r2SCAN+rVV10 gives C8H10O5 in P2_1, monoclinic a unit cell volume of 379.0 Å³ and a number of formula units Z of 2. MS0 gives AlSe in I4/mmm a unit cell volume of 160.6 Å³ and a number of formula units Z of 4. r2SCAN+U+rVV10 gives FeRhO2(SO4) in C222 a unit cell volume (36 atoms) of 499.7 Å³. r2SCAN gives lithium copper sulfide (LiCuS) in P6_3mc, hexagonal a unit cell volume (Z = 2) of 81.78 Å³. r2SCAN+rVV10 gives C2H12O4S in P21/c a unit cell volume (76 atoms) of 643.0 Å³. LDA predicts that CaNiPb intermetallic in P4/nmm, tetragonal has a unit cell volume of 131.0 Å³ and a number of atoms in the cell of 6. MS0 predicts that Zn2Ca2SiGe in P-6m2, hexagonal has a unit cell volume of 128.5 Å³ and a number of atoms in the cell of 6. PBEsol predicts that titanium tantalum carbide (TiTa2C2) in C2/c, monoclinic has a unit cell volume of 249.1 Å³ and a number of formula units Z of 4. r2SCAN+rVV10 predicts that rubidium lanthanum titanium oxide (Rb2La2Ti3O10) in I4/mmm, tetragonal has a unit cell volume (34 atoms) of 458.7 Å³ and a volume per atom of 13.49 Å³. optB88-vdW gives AuNa4IBrCl in P2/m, monoclinic a unit cell volume (8 atoms) of 220.6 Å³. r2SCAN+rVV10 predicts that LaCo2Ga5 intermetallic in Immm, orthorhombic has a unit cell volume (16 atoms) of 265.4 Å³ and a volume per atom of 16.59 Å³. r2SCAN predicts that silver gallium aluminum oxide (Ag2GaAlO4) in Pmma, orthorhombic has a unit cell volume (16 atoms) of 183.9 Å³. PBEsol gives yttrium indium oxide in P6_3/mmc, hexagonal a unit cell volume of 140.0 Å³ and a number of formula units Z of 2. r2SCAN predicts that potassium yttrium silver oxide (KY2AgO5) in P4/mbm, tetragonal has a unit cell volume (18 atoms) of 248.2 Å³ and a volume per atom of 13.79 Å³. MACE-MPA-0 (machine-learned potential) predicts that copper zinc oxide (CuZn5O6) in Cm, monoclinic has a unit cell volume of 296.5 Å³ and a number of atoms in the cell of 24. r2SCAN gives Y3InBi4 intermetallic in Pm-3m, cubic a unit cell volume of 254.9 Å³, a number of atoms in the cell of 8 and a volume per atom of 31.86 Å³. PBEsol predicts that tungsten molybdenum oxide (WMoO6) in P4mm, tetragonal has a unit cell volume of 111.5 Å³, a number of formula units Z of 1 and a volume per atom of 13.93 Å³. PBEsol gives Co2NiAl intermetallic in Pmmm, orthorhombic a unit cell volume (4 atoms) of 43.87 Å³. PBEsol gives chromium tungsten boride (CrWB8) in Pmn2_1, orthorhombic a unit cell volume of 158.2 Å³ and a number of formula units Z of 2. LDA predicts that chromium vanadium phosphide (CrVP2) in Imm2, orthorhombic has a unit cell volume (8 atoms) of 96.96 Å³. r2SCAN gives La3Ni6Al2 intermetallic in Im-3m, cubic a unit cell volume (Z = 4) of 765.2 Å³ and a volume per atom of 17.39 Å³. r2SCAN gives terbium tin nitride (Tb3SnN) in Pm-3m, cubic a unit cell volume of 111.0 Å³ and a number of formula units Z of 1. r2SCAN gives ScCoCu intermetallic in Imma, orthorhombic a unit cell volume (Z = 4) of 170.3 Å³. PBEsol gives In2TeS in Fmmm, orthorhombic a unit cell volume (32 atoms) of 897.8 Å³.